{"formula": "Ti2Ir5Mn", "sg": "Amm2", "xc": "PET-OMat-S (machine-learned potential)", "shear modulus (VRH average) [GPa]": 111.9, "isotropic Young's modulus in the Voigt–Reuss–Hill (VRH) scheme [GPa]": 285.2, "VRH Poisson's ratio": 0.274, "longitudinal wave speed cL in a polycrystal [km s⁻¹]": 4.745, "speed of sound (shear waves, polycrystal) [km s⁻¹]": 2.648, "Debye temperature ΘD from the average sound velocity [K]": 360.3}
{"formula": "Sr₄AsBiO", "sg": "I4mm, No. 107", "xc": "MACE-MPA-0+D3(BJ) (machine-learned potential)", "shear modulus (VRH average) [GPa]": 26.02, "isotropic Young's modulus in the Voigt–Reuss–Hill (VRH) scheme [GPa]": 65.11, "stiffness matrix element C11 [GPa]": 80.91, "stiffness matrix element C12 [GPa]": 31.12, "stiffness matrix element C13 [GPa]": 21.94, "stiffness matrix element C33 [GPa]": 80.79}
{"formula": "InAlB₂N₄", "sg": "I4̄2m, No. 121", "xc": "MACE-MPA-0 (machine-learned potential)", "shear modulus (VRH average) [GPa]": 109.8, "isotropic Young's modulus in the Voigt–Reuss–Hill (VRH) scheme [GPa]": 283.3, "stiffness matrix element C11 [GPa]": 307.2, "stiffness matrix element C12 [GPa]": 163.7, "stiffness matrix element C13 [GPa]": 177.2, "stiffness matrix element C33 [GPa]": 389.4}
{"formula": "BVO₄", "sg": "I4₁/amd, No. 141", "xc": "PET-OMAD-S (machine-learned potential)", "shear modulus (VRH average) [GPa]": 161.7, "isotropic Young's modulus in the Voigt–Reuss–Hill (VRH) scheme [GPa]": 404.5, "stiffness matrix element C11 [GPa]": 495.4, "stiffness matrix element C12 [GPa]": 62.07, "stiffness matrix element C13 [GPa]": 195.0, "stiffness matrix element C33 [GPa]": 600.8}